Simulation summary

Crystal; Space group; Method; Remark; Magnetic moment [μB/formula unit]
Li₂CoO₂; P4₂/nmc, No. 137; r2SCAN+U; -; 0.00
BS; R3̄m, No. 166; HSE06; -; 0.00
CeAlSi; I4₁md, No. 109; PBE+D3; -; 0.75
ThScAu₂InSn; P4̄m2, No. 115; r²SCAN; -; 0.00
Mn₂Pd₃Ni₃; P4̄m2, No. 115; PBE; another spin order may be lower; 9.97
Heusler Co₂MnGa; -; r²SCAN; -; 4.40
Ba₂MnO₃; P3̄m1, No. 164; PBEsol+SOC; another spin order may be lower; 5.00
MnCu; P4/mmm, No. 123; r²SCAN; -; 0.00
Y₂SI₂; P3̄m1, No. 164; LDA; -; 0.00
K₄(S₂)(CO₃); P6̄m2, No. 187; r²SCAN; -; 0.00
TaMnRh₆; P4/mmm, No. 123; PBEsol; other calculations of this phase find no net moment; 2.76
GdS₂; P2₁/c, No. 14; r²SCAN; -; 0.00
LiAcSiO4; Pbcn; HSE06; -; 0.00
AgAu₃Se₂; R3̄m, No. 166; r2SCAN+rVV10; -; 0.00
La₂SnSi; Amm2, No. 38; r²SCAN; -; 0.15
Ni₆MoO₈; Fm3̄m, No. 225; r2SCAN+U; -; 2.00
Cd₂AuInSe₂S₂; Cm, No. 8; r2SCAN+rVV10; -; 0.00
CoPd2PtNi8B4; Cm; HSE03; another spin order may be lower; 3.53
HfFeCd₄; F4̄3m, No. 216; r²SCAN; not the ground state; 1.79
rock salt InAs; Fm3̄m, No. 225; r²SCAN; -; 0.00
Rh₃TeS; R3, No. 146; r²SCAN; -; 0.00
Fe₂Ga₂Ge; C2/m, No. 12; PBEsol+SOC; not the ground state; 3.21
ScFe₆Ge₄; R3̄m, No. 166; r²SCAN; -; 0.00
tetragonal Mn₃Ga; -; PBEsol; not the ground state; 4.65
HfPS; P4/nmm, No. 129; r²SCAN; -; 0.00
Pt₂Ag₂B; P4/mbm, No. 127; r²SCAN; -; 0.00
CsPF₆; R3̄m, No. 166; PBE; -; 0.00
SbVO₄; Cmmm, No. 65; revPBE; other calculations of this phase find no net moment; 1.81
VC; P-6m2; PBE; another spin order may be lower; 0.63
BaLu₂PtO₅; P4/mbm, No. 127; r²SCAN; -; 0.00
LuSi2; Cmcm; r²SCAN; -; 0.00
TiTaOs₂; P4/mmm, No. 123; PBE; -; 0.00